First-principles data

crystal; space group; system; method; remark; result
CH8N4O4S; P-1, triclinic; -; rVV10; -; V/N 8.9 Å3/atom
AcPd3Au2; P6/mmm, hexagonal; -; r2SCAN meta-GGA; -; "plasma energy 4.19 eV; RMS Fermi velocity 6.18 ×10⁵ m/s; bulk resistivity × electron mean free path 18.8 ×10⁻¹⁶ Ω m²; minimum plasma frequency 3.24 eV; largest principal value of ωp 5.63 eV; ρ0λ along the best axis 11.5 ×10⁻¹⁶ Ω m²"
OF2; Pnma; -; HSEsol; -; calculated smallest direct gap 5.338 eV
cubic BaZrO3 (100)/rhombohedral Bi2Se3 (0001); -; -; r²SCAN+rVV10; -; "work of separation W_sep 0.391 J/m2; minimum atom–atom distance between film and substrate 3.12 Å; interfacial dipole -0.121 eV"
PbInCl3; R-3; -; HSE06 hybrid DFT; -; calculated energy gap 3.01 eV
Ti2MoGe6; C222, orthorhombic; lattice parameters set to V2MoGe6 values; r2SCAN meta-GGA; -; incompressibility 180 GPa
Sc4In2O9; P-3c1, trigonal; vacant O site, defect at 6f (0.31, 0, 0.25), synthesis conditions under which it forms most readily; r²SCAN with HSE06 band edges; -; midgap formation energy 1.79 eV
tetragonal TiAl (110)/cubic ZnSe (100); -; -; r²SCAN+rVV10; this method failed a lab check: work of separation; work of separation W_sep 1.72 J/m2
KNbS2; R3m; -; r2SCAN meta-GGA; -; incompressibility 78 GPa
YSc4Pd5; P4/mmm; -; r2SCAN meta-GGA; -; "wavelength of the reflectance dip 420 nm; reflectance at the dip minimum 23 %"
Ba2Cu2PtO6; R-3m, rhombohedral; -; r2SCAN meta-GGA; -; magnitude of the Cu spin magnetic moment with spin-orbit coupling 0.48 Bohr magnetons
PtSn3S8; R-3m, rhombohedral; -; r²SCAN+rVV10; -; "phonon cut-off frequency ν_max 346 cm-1; highest zone-center longitudinal optical phonon frequency 343 cm-1; mean phonon frequency 225 cm-1; equivalent Debye temperature for the first phonon frequency moment 431 K; maximum phonon gap 16 cm-1; zero-point energy 41.8 meV/atom"
C14 Laves phase CsNa2; P63/mmc; -; r2SCAN meta-GGA; -; "TCR at 300 K 0.34 % per K; 77 K resistivity 8.0 μΩ·cm; resistivity of a 8 nm nanowire along the most favorable of the three axes at 300 K 55 μΩ·cm; current-weighted average electron MFP ⟨ℓ⟩ at 300 K 11 nm; τ_Drude (300 K) 18 fs; Wiedemann–Franz estimate of κe at T = 300 K 21 W m⁻¹ K⁻¹"
C6H9N3S2; P21, monoclinic; (001) plane strained biaxially by +1.2%; rVV10; -; "total energy per atom referenced to zero strain 0.211 meV/atom; average in-plane stress (tensile positive) 0.208 GPa"
NdMn2Si2; I4/mmm, tetragonal; (103) surface plane, Mn-terminated, with Si beneath; r2SCAN meta-GGA; -; isotropic surface stress f (tensile positive) 0.6 N/m
InVF3; C2/m, monoclinic; -; r²SCAN+U+rVV10; -; heat of formation -2.45 eV per atom
SrMg4Si2; P42/mnm, tetragonal; -; r2SCAN meta-GGA; -; "modulus of rigidity 35.8 GPa; Young's modulus 87.0 GPa; Poisson coefficient 0.22; crystallographic density Dx 2.53 g cm⁻³; hydrostatic bulk modulus 50.8 GPa; A^U 0.11"
IrCuIn2; Pmmm; -; PET-MAD-S 1.6 (machine-learned potential); -; softest optical mode frequency at q = 0 (negative if unstable) 91.95 cm-1
Sr2GeSe4; Ama2, orthorhombic; absolute temperature 300 K; r²SCAN+rVV10; -; "cutoff frequency for 50% of the phonon heat transport 34 cm-1; cutoff frequency for 90% of the phonon heat transport 133 cm-1"
YMn6AlGe5; P-6m2, hexagonal; -; r2SCAN meta-GGA; -; V/N 15.2 Å3/atom
Ni2CoPdTe6; R3, rhombohedral; -; r2SCAN meta-GGA; -; "shortest Co–Te distance 2.56 Å; shortest Ni–Te distance 2.58 Å; shortest Pd–Te distance 2.70 Å"
ScNiC2; Amm2, orthorhombic; -; r2SCAN meta-GGA; -; V/N 10.6 Å3/atom
CuSb2F12; P-1; -; HSE06 hybrid DFT; -; "high-frequency relative permittivity 2.20; refractive index (RI) 1.48; birefringence 0.020; sub-gap reflectivity R 0.038; electronic polarizability 13.0 Å³ per formula unit"
NbIr3 deposited on GaN (0001); -; -; r2SCAN meta-GGA; -; interface energy per unit area 1.68 J/m2
SrIr2GaSi; P4/nmm; -; r2SCAN meta-GGA; -; "interband imaginary permittivity ε″ at 3 eV 13; interband imaginary permittivity ε″ at 5 eV 4.7"
Rb2Cu2VTe4; C222; -; r²SCAN+rVV10; -; total magnetic moment per atom 0.11 μB/atom
Bi2O2Se; C2/c, monoclinic; electron carriers; r²SCAN with spin–orbit coupling; The undoped crystal's own electrons and holes change the coefficient by 10 μV/K or more up to 10¹⁸ per cm³ at 900 K, and the second set's often at heavier doping and lower temperature too. Those values hang on the gap, and on giving electrons and holes the same relaxation time. r2SCAN usually makes a gap too narrow. HSE06 gives these bands a gap of 1.41 eV; "highest power factor normalised by the relaxation time at 300 K 5.9 ×10¹⁰ W/(m K² s); highest power factor normalised by the relaxation time at 600 K 15 ×10¹⁰ W/(m K² s); highest power factor normalised by the relaxation time at 900 K 26 ×10¹⁰ W/(m K² s)"
DySb; Fm-3m, cubic; hole transport; HSE06 hybrid DFT; -; "Seebeck coefficient at 900 K and a carrier concentration of 1e+18 cm⁻³ -12 μV K⁻¹; Seebeck coefficient at 900 K and a carrier concentration of 1e+19 cm⁻³ -12 μV K⁻¹; Seebeck coefficient at 900 K and a carrier concentration of 1e+20 cm⁻³ -10 μV K⁻¹; Seebeck coefficient at 900 K and a carrier concentration of 1e+21 cm⁻³ 12 μV K⁻¹"
clinopyroxene CaZnGe2O6; -; substitutional Li on the Zn site, at the defect's most favorable μ limit; r²SCAN with HSE06 band edges; further charges may be stable; midgap formation energy 0.96 eV
Bi4B6O15; C2/c, monoclinic; -; r²SCAN shifted to the HSE06 gap with spin–orbit coupling; -; "photon energy at which the direct absorption coefficient reaches 1 μm⁻¹ 4.06 eV; calculated absorption onset relative to the band gap 0.04 eV; photon energy at which the direct absorption coefficient reaches 10 μm⁻¹ 4.23 eV; direct contribution to the absorption coefficient at 589 nm 0.00 per μm; η_max of an ideal 0.5 μm thick solar cell (direct transitions only) 0.0 %"
CuTeSe3; P-1, triclinic; -; r²SCAN+rVV10; -; "elastic constant C11 33.1 GPa; elastic constant C12 22.4 GPa; elastic constant C13 19.9 GPa; elastic constant C22 44.0 GPa; elastic constant C23 13.5 GPa; elastic constant C33 28.8 GPa"
C12H18MoN4O4; Cc, monoclinic; -; HSE06 hybrid DFT; -; "calculated smallest valence-to-conduction band separation at the same k-point 4.60 eV; calculated electronic band gap Eg with SOC included 4.59 eV"